[PET-OMat-S (machine-learned potential)] CrMo3N4 (C2/m): volume of the unit cell = 154.7 Å³, number of formula units Z = 2
[DFT (r2SCAN)] MnInF3 (C2/m) (remark: not the ground state): conventional cell volume = 344.4 Å³, number of atoms in the cell = 20
[HSE06+D3] Bi3TeBr7 (R3m): conventional cell volume (hexagonal axes) = 1123 Å³, number of formula units Z = 3, volume per atom = 34.04 Å³
[DFT-PBEsol] AuInSb2 (Cmmm): volume of the conventional unit cell (Z = 2) = 204.9 Å³